Computed values

compound	symmetry	functional	α_a (300 K) [ppm/K]	linear thermal expansion coefficient α_b at 300 K [ppm/K]	axial thermal expansivity α_c at 300 K [ppm/K]	observed
Ba4Mn3O10	No. 64	r²SCAN+U	10.3	15.0	8.5	-
lutetium nickelate perovskite	No. 14	r²SCAN+U	10.3	4.9	11.2	-
YB4 (yttrium tetraboride)	No. 127	DFT-r2SCAN	5.0	5.0	6.5	linear thermal expansion coefficient 7.6 10⁻⁶/K (UB4 type, in the basal plane, mean from 298 K to 773-973 K, X-ray diffraction), linear thermal expansion coefficient 6.4 10⁻⁶/K (along c)
RuIn3	No. 136	DFT-r2SCAN	8.4	8.4	7.6	-
1T-PtS2	P-3m1	r²SCAN+rVV10	2.7	2.7	28.0	linear thermal expansion coefficient 2.3 10⁻⁶/K (Cd(OH)2 type, powder, along a, 293 to 835 K, high-temperature X-ray diffraction), linear thermal expansion coefficient 37 10⁻⁶/K (Cd(OH)2 type, powder, along c, 293 to 523 K, high-temperature X-ray diffraction)
rhombohedral YOF	R-3m	DFT-r2SCAN	9.6	9.6	15.8	-
T′-lanthanum cuprate	No. 139	DFT-r2SCAN	10.2	10.2	13.6	La2CuO4 (Cmce): linear thermal expansion coefficient 13.8 10⁻⁶/K (293 to 1273 K, mean value)
ZnV2O4	No. 88	r²SCAN+U	3.8	3.8	8.9	-